DFT results

crystal	space group	functional	superconducting temperature at other mu star without 4f moments (0.10) [K]	superconducting temperature at other mu star without 4f moments (0.16) [K]
HoIrSn	P-62m	r²SCAN	4.0	2.1